First-principles data

## Ca4Mg3Al intermetallic (P4/mmm)
r2SCAN results
nearest-neighbour Ca–Al distance: 3.26 Å
nearest-neighbour Ca–Mg distance: 3.42 Å

## C16H14CuI2N2O5 (P-1)
r2SCAN+rVV10 results
nearest-neighbour C–I distance: 2.14 Å

## tantalum iron boride (TaFeB2) (Pnma)
r2SCAN results
nearest-neighbour B–B distance: 1.79 Å
nearest-neighbour Fe–B distance: 2.07 Å
nearest-neighbour Ta–B distance: 2.41 Å

## Zr7O8N4 (P1)
r2SCAN results
nearest-neighbour Zr–O distance: 2.07 Å
nearest-neighbour Zr–N distance: 2.08 Å

## hafnium titanium bismuth phosphide (HfTiBiP) (P-3m1)
r2SCAN results
nearest-neighbour Ti–P distance: 2.48 Å
nearest-neighbour Hf–P distance: 2.55 Å
nearest-neighbour Ti–Bi distance: 2.90 Å

## calcium copper antimonide (CaCu2Sb2) (I4/mmm)
r2SCAN results
nearest-neighbour Cu–Sb distance: 2.60 Å
nearest-neighbour Ca–Sb distance: 3.41 Å

## AgPb(CO3)2 (C2/c)
r2SCAN results
nearest-neighbour C–O distance: 1.28 Å
nearest-neighbour Ag–O distance: 2.20 Å
nearest-neighbour Pb–O distance: 2.43 Å

## Sr3FeTc2O9 (P-3m1)
r2SCAN+U results
nearest-neighbour Tc–O distance: 1.94 Å
nearest-neighbour Fe–O distance: 1.99 Å
nearest-neighbour Sr–O distance: 2.75 Å

## barium zinc iridium oxide (BaZnIrO5) (C2/c)
r2SCAN results
nearest-neighbour Ir–O distance: 1.91 Å
nearest-neighbour Zn–O distance: 1.92 Å
nearest-neighbour Ba–O distance: 2.61 Å

## CaGd2O4 (Cmcm)
r2SCAN results
nearest-neighbour Gd–O distance: 2.24 Å
nearest-neighbour Ca–O distance: 2.30 Å

## ZrTi2Ni2Pd2As4 (Pm)
r2SCAN results
nearest-neighbour Ni–As distance: 2.32 Å
nearest-neighbour Ti–As distance: 2.49 Å
nearest-neighbour Pd–As distance: 2.50 Å
nearest-neighbour Zr–As distance: 2.68 Å

## thallium gold selenide (TlAuSe) (Pmma)
r2SCAN+rVV10 results
nearest-neighbour Au–Se distance: 2.44 Å
nearest-neighbour Tl–Au distance: 3.19 Å

## In2P2S6 (Pc)
r2SCAN+rVV10 results
nearest-neighbour P–S distance: 1.98 Å
nearest-neighbour In–S distance: 2.55 Å

## lithium gold fluoride (Li4Au3F12) (Im-3)
r2SCAN results
nearest-neighbour Au–F distance: 2.00 Å
nearest-neighbour Li–F distance: 2.05 Å

## cesium samarium actinium telluride (Cs3Sm2AcTe6) (C2/m)
r2SCAN+rVV10 results
nearest-neighbour Sm–Te distance: 3.17 Å
nearest-neighbour Ac–Te distance: 3.31 Å
nearest-neighbour Cs–Te distance: 3.73 Å

## Ba2InSn2 intermetallic (C2/m)
r2SCAN results
nearest-neighbour In–Sn distance: 2.99 Å
nearest-neighbour Sn–Sn distance: 3.03 Å
nearest-neighbour Ba–Sn distance: 3.45 Å
nearest-neighbour Ba–In distance: 3.59 Å

## Ti2Ni intermetallic (I4/mmm)
r2SCAN results
nearest-neighbour Ti–Ni distance: 2.61 Å

## rubidium calcium vanadium fluoride (Rb2CaV3F12) (R-3m)
r2SCAN+U results
nearest-neighbour V–F distance: 1.96 Å
nearest-neighbour Ca–F distance: 2.27 Å
nearest-neighbour Rb–F distance: 2.97 Å

## SrWON2 (Pmc21)
r2SCAN results
nearest-neighbour W–N distance: 1.80 Å
nearest-neighbour W–O distance: 1.91 Å
nearest-neighbour Sr–O distance: 2.57 Å

## cobalt aluminum iridium oxide (CoAlIrO6) (P-31c)
r2SCAN+U results
nearest-neighbour Al–O distance: 1.88 Å
nearest-neighbour Ir–O distance: 1.91 Å
nearest-neighbour Co–O distance: 2.06 Å

## Y8SnBi5 intermetallic (I-4)
r2SCAN+rVV10 results
nearest-neighbour Y–Sn distance: 3.08 Å
nearest-neighbour Y–Bi distance: 3.13 Å

## SrLa5Te6 (C2/m)
r2SCAN+rVV10 results
nearest-neighbour La–Te distance: 3.23 Å
nearest-neighbour Sr–Te distance: 3.24 Å

## Ba2Au3Sn4Bi (P-4m2)
r2SCAN results
nearest-neighbour Au–Sn distance: 2.71 Å
nearest-neighbour Sn–Bi distance: 2.97 Å
nearest-neighbour Ba–Sn distance: 3.71 Å

## chromium uranium selenide (Cr4USe8) (R-3m)
r2SCAN results
nearest-neighbour Cr–Se distance: 2.53 Å
nearest-neighbour U–Se distance: 2.81 Å

## Sc2MgPd5 intermetallic (Pbam)
r2SCAN results
nearest-neighbour Mg–Pd distance: 2.67 Å
nearest-neighbour Sc–Pd distance: 2.73 Å

## thallium manganese selenide (Tl3MnSe4) (I-43m)
r2SCAN+rVV10 results
nearest-neighbour Mn–Se distance: 2.27 Å
nearest-neighbour Tl–Se distance: 3.13 Å

## MgCr6Ge6 (Amm2)
r2SCAN results
nearest-neighbour Cr–Cr distance: 2.54 Å
nearest-neighbour Cr–Ge distance: 2.55 Å
nearest-neighbour Ge–Ge distance: 2.66 Å
nearest-neighbour Mg–Ge distance: 2.78 Å

## nickel cobalt telluride (NiCoTe4) (C2/m)
r2SCAN+rVV10 results
nearest-neighbour Co–Te distance: 2.53 Å
nearest-neighbour Ni–Te distance: 2.56 Å

## CaPd2Al5 (Immm)
r2SCAN results
nearest-neighbour Pd–Al distance: 2.41 Å
nearest-neighbour Ca–Pd distance: 3.21 Å

## zirconium bismuth sulfide (Zr5Bi3S) (P63/mcm)
r2SCAN results
nearest-neighbour Zr–S distance: 2.62 Å
nearest-neighbour Zr–Bi distance: 3.00 Å

## Mg8PtAu2 intermetallic (C2/m)
r2SCAN results
nearest-neighbour Mg–Pt distance: 2.66 Å
nearest-neighbour Mg–Au distance: 2.74 Å

## La6PdCu intermetallic (I4/mmm)
r2SCAN results
nearest-neighbour La–Cu distance: 3.18 Å
nearest-neighbour La–Pd distance: 3.18 Å
nearest-neighbour La–La distance: 3.51 Å